Simulation summary

With r²SCAN+rVV10 shifted to the HSE06 gap, we obtain for C24H16Br4Cu2FeN8 in No. 2 a threshold energy for direct absorption of 1 per micrometer of 3.18 eV, a theoretical optical absorption onset relative to Eg of 0.05 eV, a threshold energy for direct absorption of 10 per micrometer of 3.46 eV, an α_dir(589 nm) of 0.00 per μm and an ideal PCE at 0.5 μm absorber thickness (direct transitions only) of 2.5 %.

With HSE06, we obtain for As38 B38 Ge1 Si1 in No. 1 a theoretical bandgap energy of 1.57 eV.

Calculations on the Sb 3d5/2 XPS peak of InGa7Sb8 (indium gallium antimonide) in No. 216 with HSE06 yield a core-electron binding energy (CEBE) measured from the VB top of 524.99 eV.

With r²SCAN + spin-orbit coupling, we obtain for the Rb-Au-Tl compound Rb2Au3Tl in No. 51 (remark: The undoped crystal's own electrons and holes change the coefficient by 10 μV/K or more up to 10²⁰ per cm³ at 300 K, up to 10²⁰ at 600 K and up to 10²¹ at 900 K, and the second set's often at heavier doping and lower temperature too. Those values, of which some even have their sign reversed, hang on the overlap, and on giving electrons and holes the same relaxation time. r2SCAN can close a real gap. HSE06 gives these bands no gap) an undoped electrical conductivity over relaxation time along the a axis at 300 K of 58 ×10¹⁸ per Ω m s, an undoped electrical conductivity over relaxation time along the a axis at 600 K of 58 ×10¹⁸ per Ω m s, an undoped electrical conductivity over relaxation time along the a axis at 900 K of 61 ×10¹⁸ per Ω m s, an undoped electrical conductivity over relaxation time along the b axis at 300 K of 39 ×10¹⁸ per Ω m s, an undoped electrical conductivity over relaxation time along the b axis at 600 K of 42 ×10¹⁸ per Ω m s and an undoped electrical conductivity over relaxation time along the b axis at 900 K of 46 ×10¹⁸ per Ω m s.

With DD-RSH-CAM, we obtain for Al1 P1 S1 Si1 in No. 156 a theoretical bandgap energy of 2.10 eV.

With r²SCAN, we obtain for the Y-Ru-Zn compound Y3RuZn8 in No. 160 a CIE L* of 78, a color coordinate a* of -1, a CIELAB yellow-blue coordinate b* of 3 and a C*ab of 3.

With r²SCAN, we obtain for a (3-1-21) slab of Mo3Se4 (molybdenum selenide) in No. 148 a surface formation energy of 0.40 J m⁻².

Calculations on F2 Sr2 Te2 Zn1 in No. 115 with r²SCAN shifted to the HSE06 gap yield a theoretical optical absorption onset relative to Eg of 0.17 eV, a threshold energy for direct absorption of 10 per micrometer of 3.95 eV, an α_dir(589 nm) of 0.00 per μm and an ideal PCE at 0.5 μm absorber thickness (direct transitions only) of 6.5 %.

With r²SCAN+rVV10, we obtain for C8H5KO4 in No. 29 a ΔHf of -0.61 eV atom⁻¹.

With r²SCAN, we obtain for ErCoB in P4/nmm a ΔHf of -0.49 eV atom⁻¹.

With r²SCAN+D3, we obtain for olivine-type BeAl2O4 a shear modulus (isotropic average) of 167 GPa, an aggregate Young's modulus of 407 GPa, an orientation-averaged Poisson's ratio of 0.218, an elastic modulus C11 of 454 GPa, an elastic modulus C12 of 128 GPa and an elastic modulus C13 of 112 GPa. In the lab, BeAl2O4 (Pnma) shows a shear modulus of 160 GPa (chrysoberyl, single crystal, 298 K, isotropic average), a Young's modulus of 446 GPa and a Poisson's ratio of 0.3.

Calculations on hexagonal MoTe2 (0001)/cubic CdSe (110) with r²SCAN+rVV10 with HSE06 band edges yield a VBO (film relative to the substrate) of 0.87 eV and a CBO (film relative to the substrate) of 0.69 eV.

With r²SCAN, we obtain for the Ta-Mn-Ga compound Ta6MnGa in No. 200 a net spin moment of 0.09 μB per atom.

Calculations on Ba3Al10TiO20 (barium aluminum titanium oxide) in No. 12 with r²SCAN yield an optical permittivity ε_opt of 3.15, an ionic dielectric constant of 8.34, an optical refractive index of 1.78, an optical birefringence of 0.055, a normal-incidence reflectivity from ε∞ of 0.078 and an electronic polarizability αe of 42.0 Å³ per formula unit.

Calculations on the Ba-Ag-Zn compound Ba8Ag2Zn in No. 12 with r²SCAN yield a silver site moment of 0.04 Bohr magnetons and a zinc site moment of -0.21 Bohr magnetons.

With r²SCAN, we obtain for HoCoGe (holmium cobalt germanide) in No. 62 a one-dimensional rms displacement of Ho atoms at 298 K of 0.075 Å, a one-dimensional rms displacement of Co atoms at 298 K of 0.081 Å and a one-dimensional rms displacement of Ge atoms at 298 K of 0.072 Å.

With r²SCAN+U, we obtain for Ca2ZrMoO6 (calcium zirconium molybdenum oxide) in No. 2 a linear pressure coefficient of Eg of -4.0 meV/GPa, a theoretical volumetric deformation potential of the energy gap of 0.68 eV, a theoretical V(∂Eg^dir/∂V) of 0.43 eV, a normalized volume derivative of the magnetic moment, (V/M)(dM/dV) of 0.23 and a bulk modulus of elasticity of 171 GPa.

With r²SCAN, we obtain for Al5 Ca3 Na1 O13 Si1 in No. 1 a ΔHf of -3.18 eV atom⁻¹.

Calculations on Hf2ZrNi4Ge4 (hafnium zirconium nickel germanide) in No. 71 with r²SCAN yield a 5d-projected electron count per Hf site in the occupied bands of 3.1, an occupied Hf 5d band center relative to the Fermi level of -3.17 eV, a 4d-projected electron count per Zr site in the occupied bands of 3.2, an occupied Zr 4d band center relative to the Fermi level of -2.64 eV, a 3d-projected electron count per Ni site in the occupied bands of 8.9 and an occupied Ni 3d band center relative to the Fermi level of -2.38 eV.

With HSE06, we obtain for Ga in place of Ge at the interface of NiGe(001) on Ge(001) (1.03×10¹⁴ per cm²) (remark: the Fermi level reaches a band edge; a coarse k-mesh; an idealized interface; the same calculation in r2SCAN failed its lab check) a ΔΦBn (doped − undoped) of -0.03 eV.

Calculations on O vacancy in SrHg2O2Cl2 in P21/c (site 4e at 0.15 0.68 0.73) with DD-RSH-CAM (remark: further charges may be stable) yield a (0/+2) charge transition level above the VBM of 2.31 eV and a (0/+2) charge transition level below the CBM of 1.96 eV.

Calculations on a vacant O site in La2ZnPdO6 (lanthanum zinc palladium oxide) in No. 14 (4e Wyckoff site, (x, y, z) = (0.34, 0.21, 0.05)) with r²SCAN with HSE06 band edges yield a ZPL (h⁺ capture at q = 0) of 1.65 eV.

With r²SCAN+rVV10, we obtain for Ag1 Ba2 I2 S2 in No. 139 a bare conduction-electron plasma energy Ep of 2.46 eV, a minimum unscreened ħω_p over polarizations of 0.11 eV, a lowest-energy plasmon of 11.13 eV, an interband absorption edge of 0.97 eV, a solar absorptance of an opaque sample of 78 % and a fraction of daylight transmitted by a 10-nm-thick film of 86 %.

Calculations on YBr3 (yttrium bromide) in No. 148 with HLE17 (remark: doubtful) yield an effective mass of electrons of 3.39 m_e.

With r²SCAN, we obtain for WMoSi4 (tungsten molybdenum silicide) in No. 12 an ε1 at 633 nm of 23 and an imaginary part of the relative permittivity at 633 nm of 7.2.

With r²SCAN, we obtain for the Ni-Pd-Au compound Ni2Pd6Au3 in No. 2 a (ρλ)_max (worst transport axis) of 17.1 ×10⁻¹⁶ Ω m² and a spin polarization of the current of 52 %.

Calculations on the In-Ga compound InGa in No. 47 with r²SCAN yield an ε1 at 633 nm of -50 and an imaginary part of the relative permittivity at 633 nm of 21.

Calculations on the 1L-HfS2/NiTe2 interface with r²SCAN+rVV10 with HSE06 band edges (remark: this method failed a lab check: a barrier's change between two contacts, against spectra) yield an electron injection barrier of 0.288 eV and a hole injection barrier of 1.76 eV.

Calculations on MgTiF5 (magnesium titanium fluoride) in No. 15 with HSE06 yield a magnitude of the largest Ti magnetic moment within atomic spheres of 0.69 Bohr magnetons.

With r²SCAN+rVV10, we obtain for hexagonal AuSn (0001) grown on hexagonal BN (0001) a smallest cross-interface atomic separation of 3.05 Å and an interfacial dipole of 0.80 eV.

Calculations on TaZr2W3C3 (tantalum zirconium tungsten carbide) in No. 156 with r²SCAN yield a crystal density of 12.58 g/cm^3, an average nearest-neighbor distance of 2.176 Å, an a of 3.126 Å, a cell length c of 14.83 Å and an average nearest-neighbor distance at the 3-coordinate Zr site of 2.284 Å.

With r²SCAN, we obtain for Ag1 Dy3 Ge1 S7 in No. 173 (remark: 4f levels left out) a theoretical bandgap energy of 2.32 eV.